DFT-r2SCAN gives Mg8Ag2Ga in Immm an unscreened Drude plasma frequency ħω_p of 5.71 eV, a lowest principal unscreened plasma frequency of 5.34 eV, a ħω of the lowest plasmon of 10.82 eV, a quasi-static Q_LSPR (−ε_1/ε_2) at 633 nm of 0.69, a solar absorptance of an opaque sample of 25 % and a light transmittance τ_v of a 10 nm layer of 14 %.

DFT-r2SCAN gives La2YHfP4 in P2/m a band center ε_3p − E_F of occupied P states of -2.83 eV.

DFT-r2SCAN predicts that Rb2KTcO4 in I-4 (under 10 GPa pressure) has a lowest optical-branch frequency at the BZ center (negative for an imaginary mode) of 83.98 cm⁻¹, a mean clamped-ion dielectric constant of 3.453 and a n_∞ (orientational average) of 1.858.

r2SCAN + SOC gives Zr6Mn7 in C2/m a magnetocrystalline anisotropy constant of 0.28 MJ/m³, a magnetic anisotropy energy (MAE) of 0.057 meV per magnetic atom, an anisotropy field of 2.0 T, a hardness parameter κ of 1.71, an upper limit of the energy product of 24 kJ/m³ and a μ₀M_spin of 0.34 T.